| formula | symmetry | system | method | remark | formation energy [eV/atom] |
|---|---|---|---|---|---|
| Sr3RuC4 | C2/m | - | r2SCAN+SOC | doubtful: it includes the strain energy of another functional's geometry | -0.2 |
| Be2B2O5 | C2, monoclinic | - | r2SCAN meta-GGA | - | -2.7 |
| Zr5CrSb2 | I4/mcm, tetragonal | - | r2SCAN meta-GGA | - | -0.5 |
| BaMgIn2Ge | Imm2, orthorhombic | - | r2SCAN meta-GGA | - | -0.5 |
| 2-manganese tetraphosphide | - | - | PBE0 | - | -0.2 |
| LaCoP | P63/mmc, hexagonal | - | r2SCAN meta-GGA | - | -1.0 |
| β-nickel pyroarsenate | C2/m, monoclinic | - | r2SCAN+U | - | -1.4 |
| Ba6IrPt | R-3, rhombohedral | - | optB88-vdW | doubtful: it includes the strain energy of another functional's geometry | -0.4 |
| Sr3CaS4 | P4/mmm, tetragonal | - | r2SCAN+rVV10 | - | -2.5 |
| NaLiCdGeO4 | Pc, monoclinic | - | r2SCAN meta-GGA | - | -1.8 |
| ZnHg3Se2Te2 | Cmm2, orthorhombic | - | BEEF-vdW | - | -0.2 |
| ScAuSi | F-43m, cubic | - | MACE-MPA-0 (machine-learned potential) | - | -0.6 |
| K3AgO2 | Ibam, orthorhombic | - | r2SCAN+D3(BJ) | - | -1.1 |
| HfInN2 | P4/nmm, tetragonal | m/n superlattice, m = 2, n = 2 | RPA@r2SCAN | - | -0.7 |
| Ni7GaAs2Te2 | I4/mmm, tetragonal | - | r2SCAN meta-GGA | - | -0.2 |
| Ga3SiCN3 | Pm, monoclinic | - | r2SCAN meta-GGA | - | -0.6 |
| YAuAl4Ge2 | R-3m, rhombohedral | - | r2SCAN meta-GGA | - | -0.5 |
| Sr2Mo2NO5 | P4/mmm, tetragonal | - | r2SCAN meta-GGA | - | -2.4 |
| Ti4V2O9 | Cc, monoclinic | - | r2SCAN+U | - | -3.0 |
| Ta2Pt2SiGe | Pm, monoclinic | - | MACE-MPA-0 (machine-learned potential) | - | -0.4 |
| MgCdO2 | R3m, rhombohedral | - | HSE06 hybrid DFT | - | -1.8 |
| Au2Sn | Fm-3m, cubic | - | BLYP | - | 0.1 |
| VOSe | P21/m | - | r2SCAN+rVV10 | - | -1.7 |
| Co5CuAl4 | P4/mmm, tetragonal | - | DFT-LDA | doubtful: it includes the strain energy of another functional's geometry | -0.4 |